crystal	symmetry	method	shear modulus [GPa]	elastic modulus [GPa]	Poisson ratio	D_calc [g/cc]	bulk modulus (K) [GPa]	universal anisotropy index A^U
Rb5LiNiSi2O8	C2/c	r²SCAN+U	16.5	43.2	0.31	3.77	36.6	2.7